ZnDy2S4 in Pnma, Zn vacancy by r2SCAN with HSE06 band edges -> PL FWHM (300 K, electron capture, initial charge -1) 0.43 eV
ferroelectric orthorhombic ZrO2, O vacancy, crystallographic site 4a located at 0.13, 0.43, 0.36 by r2SCAN with HSE06 band edges (remark: further charges may be stable) -> free-to-bound emission linewidth at 300 K (hole capture in charge state +1) 0.60 eV
K2NiF4-type SnBa2O4, K substituting for Ba by r2SCAN with HSE06 band edges (remark: further charges may be stable) -> PL FWHM (300 K, electron capture, initial charge 0) 0.56 eV
scheelite-type MoCaO4 in I4_1/a, Mn substituting for Mo by DD-RSH-CAM (remark: further charges may be stable) -> PL FWHM (300 K, electron capture, initial charge 0) 0.72 eV
wurtz-stannite MgCu2SiS4, Co substituting for Mg by r2SCAN with HSE06 band edges -> free-to-bound emission linewidth at 300 K (hole capture in charge state -1) 0.25 eV
Mg2GeSiN4 in Pmn2_1, Li substituting for Mg by r2SCAN with HSE06 band edges (remark: further charges may be stable) -> PL FWHM (300 K, electron capture, initial charge 0) 0.52 eV
cubic AlP, Al antisite on the P site by r2SCAN with HSE06 band edges (remark: further charges may be stable) -> free-to-bound emission linewidth at 300 K (hole capture in charge state 0) 0.35 eV
Rb2CdSe2O6 in R-3m, Cl substituting for O by r2SCAN with HSE06 band edges -> PL FWHM (300 K, electron capture, initial charge +1) 0.75 eV
Bi2Ca6AsP in P2_1/c, Ca vacancy, site multiplicity 4, Wyckoff letter e, coordinates 0.36 0.2 0.05 by r2SCAN+rVV10 with HSE06 band edges -> PL FWHM (300 K, electron capture, initial charge -1) 0.33 eV
Hf3SiO8 in I-42m, Al substituting for Hf, Wyckoff position 4d (0, 0.5, 0.25) by r2SCAN with HSE06 band edges -> PL FWHM (300 K, electron capture, initial charge 0) 0.72 eV
mazorite (Ba3P2O8), O vacancy, 18h position, fractional coordinates 0.15, 0.85, 0.57 by r2SCAN with HSE06 band edges (remark: further charges may be stable) -> PL FWHM (300 K, electron capture, initial charge +2) 0.90 eV
AgK5O2S in P4/mmm, S vacancy by r2SCAN+rVV10 with HSE06 band edges (remark: further charges may be stable) -> PL FWHM (300 K, electron capture, initial charge +2) 0.43 eV
argyrodite-type TaAg7S6 in Pc, W substituting for Ta by r2SCAN with HSE06 band edges (remark: further charges may be stable) -> free-to-bound emission linewidth at 300 K (hole capture in charge state 0) 0.26 eV
BaSi2O5 in C2/c, N on O's site, site 8f at 0.24 0.44 0.78 by r2SCAN with HSE06 band edges -> PL FWHM (300 K, electron capture, initial charge 0) 0.86 eV
SnS2 in Fd-3m, P substituting for S by r2SCAN with HSE06 band edges (remark: further charges may be stable) -> free-to-bound emission linewidth at 300 K (hole capture in charge state -1) 0.35 eV
α-PbO in P4/nmm, O vacancy by r2SCAN+rVV10 with HSE06 band edges (remark: further charges may be stable) -> free-to-bound emission linewidth at 300 K (hole capture in charge state 0) 0.41 eV
Nb7TaLi8O24 in R3, W substituting for Nb, at (0.17, 0.83, 0.11) on the 9b Wyckoff position by hybrid DFT (HSE06) -> free-to-bound emission linewidth at 300 K (hole capture in charge state 0) 0.70 eV
Zn4P6N12S in I-43m, Zn vacancy by r2SCAN with HSE06 band edges -> PL FWHM (300 K, electron capture, initial charge -1) 0.50 eV
PdSO4 in C2/c, C substituting for O, frac. coords [0.17, 0.06, 0.79], Wyckoff symbol 8f by r2SCAN with HSE06 band edges (remark: further charges may be stable) -> PL FWHM (300 K, electron capture, initial charge +1) 0.50 eV
reidite (ZrSiO4) in I41/a, Zr on Si's site by r2SCAN with HSE06 band edges -> PL FWHM (300 K, electron capture, initial charge +1) 0.68 eV
chalcopyrite SnMgSb2, O substituting for Sb by r2SCAN+rVV10 with HSE06 band edges -> PL FWHM (300 K, electron capture, initial charge 0) 0.31 eV
TlLi5O4 in P4_2/nmc, N substituting for O, Wyckoff position 8g (0.25, 0.64, 0.02) by r2SCAN with HSE06 band edges -> PL FWHM (300 K, electron capture, initial charge 0) 0.48 eV
X2-Y2SiO5 in C2/c, Zr substituting for Y, frac. coords [0.14, 0.12, 0.84], Wyckoff symbol 8f by hybrid DFT (HSE06) -> free-to-bound emission linewidth at 300 K (hole capture in charge state 0) 0.75 eV
SrGeTeO6 in P312, Cr substituting for Te by r2SCAN with HSE06 band edges (remark: further charges may be stable) -> free-to-bound emission linewidth at 300 K (hole capture in charge state -1) 0.60 eV
ordered Hf0.5Zr0.5O2 in P-1, F substituting for O, site multiplicity 2, Wyckoff letter i, coordinates 0.43, 0.17, 0.34 by r2SCAN with HSE06 band edges (remark: further charges may be stable) -> free-to-bound emission linewidth at 300 K (hole capture in charge state 0) 0.56 eV
fluoborite (Mg3BO3F3), O antisite on the F site by r2SCAN with HSE06 band edges -> PL FWHM (300 K, electron capture, initial charge 0) 0.86 eV
Y4Zr3O12 in P-1, Y vacancy, site 2i at 0.3 0.13 0.61 by r2SCAN with HSE06 band edges (remark: further charges may be stable) -> PL FWHM (300 K, electron capture, initial charge -2) 0.72 eV
AlInAg2Te4 in I-4, Ni substituting for In by r2SCAN+rVV10 with HSE06 band edges -> PL FWHM (300 K, electron capture, initial charge 0) 0.21 eV
MgSiP2 in Pna2_1, P self-interstitial by r2SCAN with HSE06 band edges (remark: further charges may be stable) -> PL FWHM (300 K, electron capture, initial charge 0) 0.29 eV
Ba4Nb2TeO12 in R3m, Ti on Nb's site, site 3a at 0 0 0.29 by r2SCAN with HSE06 band edges -> PL FWHM (300 K, electron capture, initial charge 0) 0.62 eV
diamond cubic Si in Fd-3m, Ir on Si's site by r2SCAN with HSE06 band edges -> PL FWHM (300 K, electron capture, initial charge +1) 0.23 eV
α-V2Mg2O7, Li substituting for Mg, site multiplicity 4, Wyckoff letter e, coordinates 0.31 0.11 0.18 by r2SCAN with HSE06 band edges -> PL FWHM (300 K, electron capture, initial charge 0) 0.63 eV